{"compound": "Mn2IrCo2CuAl2", "space_group": "I222", "method": "r2SCAN", "remark": "another spin order may be lower", "total spin moment per formula unit [μB]": 9.41}
{"compound": "K4CO4", "space_group": "I-4", "method": "r2SCAN", "total spin moment per formula unit [μB]": 0.00}
{"compound": "K2RhO2", "space_group": "Immm", "method": "r2SCAN", "remark": "the magnetic order is undecided", "total spin moment per formula unit [μB]": 1.0}
{"compound": "FeCu2Al7", "space_group": "P4/mnc", "method": "r2SCAN", "total spin moment per formula unit [μB]": 0.00}
{"compound": "VSnPtS6", "space_group": "Cm", "method": "vdW-DF-cx", "remark": "another spin order may be lower", "total spin moment per formula unit [μB]": 1.03}
{"compound": "CuMg2GaS4", "space_group": "Pmn2_1", "method": "B3LYP", "total spin moment per formula unit [μB]": 0.00}
{"compound": "half-Heusler TaIrSn", "method": "r²SCAN+rVV10", "total spin moment per formula unit [μB]": 0.00}
{"compound": "HgCd4Te5", "space_group": "R3m", "method": "r²SCAN+rVV10", "total spin moment per formula unit [μB]": 0.00}
{"compound": "SnGe2As2", "space_group": "P-3m1", "method": "r2SCAN", "total spin moment per formula unit [μB]": 0.00}
{"compound": "Mo2MnB2", "space_group": "P4/mbm", "method": "r2SCAN", "total spin moment per formula unit [μB]": 0.00}
{"compound": "SrCu3O4", "space_group": "P4/mmm", "method": "MS1", "remark": "doubtful; other calculations of this phase find no net moment", "total spin moment per formula unit [μB]": 1.39}
{"compound": "CuZn2GaSe4", "space_group": "I-4", "method": "HSE06", "total spin moment per formula unit [μB]": 0.00}
{"compound": "Ba3Ir2Ga2", "space_group": "C2/m", "method": "r2SCAN", "total spin moment per formula unit [μB]": 0.00}
{"compound": "Rb2Pd", "space_group": "Fm-3m", "method": "r²SCAN+rVV10", "total spin moment per formula unit [μB]": 0.00}
{"compound": "LiTlZn2O4", "space_group": "I-42m", "method": "r2SCAN", "total spin moment per formula unit [μB]": 0.00}
{"compound": "BiSbTe3", "space_group": "R3m", "method": "r²SCAN+rVV10", "total spin moment per formula unit [μB]": 0.00}
{"compound": "LuCo4Au", "space_group": "F-43m", "method": "r2SCAN", "total spin moment per formula unit [μB]": 6.46}
{"compound": "Co5Cu2", "space_group": "R-3m", "method": "PBEsol", "remark": "another spin order may be lower", "total spin moment per formula unit [μB]": 7.9}
{"compound": "V3O4F", "space_group": "Cc", "method": "r²SCAN+U", "total spin moment per formula unit [μB]": 0.00}
{"compound": "HfNiGa", "space_group": "P-62m", "method": "r2SCAN", "total spin moment per formula unit [μB]": 0.00}
{"compound": "LuYCu2Sn2", "space_group": "P3m1", "method": "r2SCAN", "total spin moment per formula unit [μB]": 0.00}
{"compound": "Pt3Ni2Au", "space_group": "P4/mmm", "method": "PBEsol", "total spin moment per formula unit [μB]": 2.11}
{"compound": "La2Rh2Zn", "space_group": "C2/c", "method": "r2SCAN", "total spin moment per formula unit [μB]": 0.00}
{"compound": "CuMn4Cr3F20", "space_group": "P-1", "method": "r²SCAN+U", "remark": "the magnetic order is undecided", "total spin moment per formula unit [μB]": 27.00}